{"formula": "Y3Ni13B2", "sg": "P6/mmm", "case": "B and Ni on each other's sites, charge: 0", "xc": "r2SCAN meta-GGA", "formation energy of a close antisite pair [eV]": 1.79}
{"formula": "Hg3MgSe4", "sg": "P-43m, No. 215", "case": "Tc on the Hg site", "xc": "a hydrogen-like model (on r²SCAN+rVV10's band mass)", "remark": "a hydrogen-like estimate", "defect donor level below the conduction band edge [eV]": 0.00}
{"formula": "AlTiN2", "sg": "Cm, No. 8", "xc": "HSE06 hybrid DFT", "remark": "doubtful: it includes the strain energy of another functional's geometry", "formation enthalpy [eV atom⁻¹]": -1.5}
{"formula": "CrCu2Se4", "sg": "P-42m, No. 111", "xc": "HSE06 hybrid DFT", "calculated Eg^dir [eV]": 0.859}
{"formula": "Pb3O4", "sg": "Pbam", "xc": "r2SCAN meta-GGA", "lowest zone-centre optic mode frequency (negative when imaginary) [cm^-1]": 31.54, "⟨ε∞⟩": 5.906, "n∞ (orientational average)": 2.430, "experimental value": "Pb3O4 (minium): refractive index = 2.42 (at 589 nm, single value)"}
{"formula": "Cu2MgTiS4", "sg": "I-42m", "case": "Mg on Cu's site", "xc": "r²SCAN with HSE06 band edges", "remark": "further charges may be stable", "number of unpaired spins in charge state +1": 0.00, "number of unpaired spins in charge state 0": 1}
{"formula": "Pb3O2(TeO3)", "sg": "Cmc21", "xc": "r²SCAN+rVV10", "mean Bader basin volume V_Bader of Pb [Å^3]": 25.4, "mean Bader basin volume V_Bader of Te [Å^3]": 19.9, "mean Bader basin volume V_Bader of O [Å^3]": 14.6}
{"formula": "Zn2Cu2Ca3As4", "sg": "P-3m1, No. 164", "case": "calculated at 300 K", "xc": "r2SCAN meta-GGA", "frequency below which phonons contribute 50% of κL in 100 nm grains [cm^-1]": 71, "frequency below which phonons contribute 90% of κL in 100 nm grains [cm^-1]": 138}
{"formula": "SnMgCa", "sg": "F-43m, No. 216", "xc": "DD-r²SCANH", "calculated Eg^dir [eV]": 1.868}
{"formula": "AlGaS2", "sg": "C2/c, No. 15", "xc": "Meep, on r²SCAN with the gap of HSE06", "wire grid polarizer contrast ratio at 193 nm [dB]": 28.9, "transmission of the wire grid at 193 nm [%]": 27}
{"formula": "Na2AlO4H4Cl", "sg": "P4/nmm, No. 129", "case": "holes in the valence band", "xc": "HSE06 + SOC", "S at carrier concentration 1e+18 cm⁻³ and T = 900 K [μV K⁻¹]": 815, "S at carrier concentration 1e+19 cm⁻³ and T = 900 K [μV K⁻¹]": 617, "S at carrier concentration 1e+20 cm⁻³ and T = 900 K [μV K⁻¹]": 419, "S at carrier concentration 1e+21 cm⁻³ and T = 900 K [μV K⁻¹]": 224}
{"formula": "ThCu2Na2S4", "sg": "C2/m, No. 12", "xc": "HSE06 hybrid DFT", "calculated Eg [eV]": 1.8}
{"formula": "SnInAsSe", "sg": "P3m1, No. 156", "xc": "r²SCAN+rVV10", "elastic tensor component C11 [GPa]": 86.8, "elastic tensor component C12 [GPa]": 23.4, "elastic tensor component C13 [GPa]": 17.4, "elastic tensor component C33 [GPa]": 27.5, "elastic tensor component C44 [GPa]": 14.3, "elastic tensor component C14 [GPa]": -8.7}
{"formula": "ZnPd3Mg2", "sg": "Cmmm, No. 65", "xc": "r2SCAN meta-GGA", "real part of the dielectric function at 633 nm": -8.8, "imaginary part of the dielectric function at 633 nm": 10}
{"formula": "Sr2SnPbSi", "sg": "Pm", "case": "-2.4% biaxial strain in the (010) plane", "xc": "GGA-PBEsol", "lowest zone-centre optic mode frequency (negative when imaginary) [cm^-1]": 46.96}
{"formula": "magnesium thioaluminate", "sg": "R-3m, No. 166", "case": "Sc on the Mg site, in the growth regime where the defect forms most readily", "xc": "r²SCAN+rVV10 with HSE06 band edges", "formation energy at the VBM for charge state +1 [eV]": -2.05}